Simulation summary

La$_3$LuCu$_2$O$_8$ (P4mm) by HSE → theoretical smallest valence-to-conduction band separation at the same k-point 2.53 eV
silver titanium molybdenum oxide (AgTiMoO6) (P1) by r2SCAN and HSE06 → ε$_{inf}$ 6.48, ionic part of the relative permittivity 17.7, refractive index n 2.55, n$_{max}$ − n$_{min}$ 0.619, electronic zero-frequency reflectivity R(0) 0.190, electronic dipole polarizability 16.8 Å³ per formula unit